DFT results

Hf4O (Pm-3m) / PBEsol / free-carrier plasma energy averaged over all directions: 4.813 eV / bulk resistivity × MFP, directional mean: 10.55 10⁻¹⁶ Ω m² / Poisson's ratio from the Hill-averaged bulk and shear moduli: 0.260 / longitudinal acoustic velocity (polycrystalline average): 4.378 km s⁻¹ / transverse wave speed cT in a polycrystalline solid: 2.494 km s⁻¹ / elastic Debye temperature θD: 317.1 K
KSnO3 (No. 99) / PBEsol / free-carrier plasma energy averaged over all directions: 2.150 eV / unscreened plasma energy in the basal plane: 2.620 eV / Drude plasma energy ħω_p along the c axis: 0.369 eV / bulk resistivity × MFP, directional mean: 20.02 10⁻¹⁶ Ω m² / product of resistivity and electron mean free path in the ab plane: 14.14 10⁻¹⁶ Ω m² / bulk resistivity × MFP, c direction: 119.3 10⁻¹⁶ Ω m²